DFT results

HfTeS (P3m1, #156) was studied in r2SCAN+rVV10, where its ħω_p,c equals 0.11 eV and its ħω_p (largest principal component) equals 0.37 eV.